{"compound": "K₂NaMoF₆", "space_group": "Fm3̄m, no. 225", "method": "r²SCAN+U", "effective density of valence states at 300 K [per cm³]": 2e+21, "distance to the next valence band of its spin [eV]": 0.00}
{"compound": "Rb₃Ni₂PaO₆", "space_group": "C2/m, no. 12", "method": "r²SCAN+U", "effective density of valence states at 300 K [per cm³]": 1.4e+20, "distance to the next valence band of its spin [eV]": 0.02, "distance to the valence top of the other spin [eV]": 0.27}
{"compound": "BaRu₂Xe₅F₂₂", "space_group": "Fmmm, no. 69", "method": "r²SCAN", "effective density of valence states at 300 K [per cm³]": 4.3e+20, "distance to the next valence band of its spin [eV]": 0.00, "distance to the valence top of the other spin [eV]": 0.22}
{"compound": "RbHgPuSe3", "space_group": "Cmcm", "method": "r²SCAN+rVV10", "effective density of valence states at 300 K [per cm³]": 1.8e+19, "distance to the next valence band of its spin [eV]": 0.08, "distance to the valence top of the other spin [eV]": 1.16}